At the r2SCAN+rVV10 level, the LaGaO3(120) (orthorhombic perovskite structure)–W(110) interface (remark: the interface didn't stay intact) shows a spacing of 1.29 Å.
According to r2SCAN+rVV10, the TiSi2(111) (C49 structure)–W(110) interface has a spacing of 1.78 Å.
According to r2SCAN+rVV10, the CoSi(110) (FeSi structure)–Ni(001) interface has a spacing of 1.32 Å.
According to r2SCAN+rVV10, the TiO2(101) (anatase structure)–Zn(0001) interface has a spacing of 2.42 Å.
According to r2SCAN+rVV10, the Zr-ended CaZrO3(010) (orthorhombic perovskite structure)–Tl(0001) interface has a spacing of 2.62 Å.
At the r2SCAN+rVV10 level, the HfO2(210) (polar orthorhombic hafnia structure)–Sn(100) interface shows a spacing of 2.20 Å.
At the r2SCAN+rVV10 level, the ZnGa2O4(001) (spinel structure)–Ag(111) interface shows a spacing of 1.84 Å.
According to r2SCAN+rVV10, the MgF2(110) (rutile structure)–Zn(0001) interface has a spacing of 2.54 Å.
According to r2SCAN+rVV10, the PtSi(111) (MnP structure)–Pt(111) interface has a spacing of 1.73 Å.
According to r2SCAN+rVV10, the InTaO4(010) (wolframite structure)–Pd(111) interface has a spacing of 2.05 Å.
According to r2SCAN+rVV10, the NaTaO3(001) (orthorhombic perovskite structure)–Pd(001) interface has a spacing of 1.93 Å.
According to r2SCAN+rVV10, the SrHfO3(001) (orthorhombic perovskite structure)–Os(0001) interface has a spacing of 1.69 Å.